Calculated properties

formula & space group & system & theory & result & expt. \\
\hline
Nb5AlSn2(111) & I4/mcm & - & r²SCAN & surface energy per unit area 2.04 J m⁻² & - \\
Pb2Ni2O7(100) & Fd-3m & - & r²SCAN & surface energy per unit area 0.94 J m⁻² & - \\
Nb4GaC2P & P-6m2 & neutral Nb vacancy, site 2g at 0 0 0.36, Nb-rich & r²SCAN & formation energy of the unrelaxed defect 3.81 eV; net moment change 0.0 μ_B & - \\
ordered Zr0.75Hf0.25O2 & Pmm2 & +3% shear strain between [100] and [010] & PET-OMat-S+D3(BJ) (machine-learned potential) & E_strain 5.247 meV per atom; tangential stress 4.962 GPa & - \\
Ti2MoAl2 & C2/m & - & r²SCAN+SOC & volume 15.9 Å3/atom & - \\
jokokuite (MnSO4·5H2O) & - & - & r²SCAN+U+rVV10 and HSE06 & ε_∞ 2.30; ionic permittivity 3.88; n 1.52; linear birefringence 0.020; normal-incidence reflectance below the band gap 0.042; electronic polarizability 13.1 Å³ per formula unit & refractive index = 1.508 (triclinic, at 589 nm) \\
SrPdAu2 & R-3m & - & r²SCAN & average net Bader charge per Sr atom 1.41 e; average net Bader charge per Pd atom -0.33 e; average net Bader charge per Au atom -0.54 e & - \\
InGaSe2Te & Cm & -2.25% biaxial strain in the (001) plane, other dimensions held & optPBE-vdW & E_strain 9.742 meV per atom; half-trace of the in-plane stress tensor (compression negative) -2.382 GPa & - \\